Computed values

Y2Ni2In (P4/mbm), (100) surface, ending in Y over Ni / r2SCAN meta-GGA / work function φ 3.0 eV
W$_2$Ru$_5$Cu (Amm2, orthorhombic) / DFT-LDA / DOS near E$_F$ (about ±0.2 eV) 0.813 states/eV per atom
Sr3Pd2Sn9 (Immm) / r2SCAN meta-GGA / ΔE$_f$ -0.4 eV per atom
CuZr2B2 (Cmmm) / r2SCAN meta-GGA / CIELAB lightness L* 69 / a* (CIELAB colour) 4 / yellowness (b*) -1 / C*$_{ab}$ 4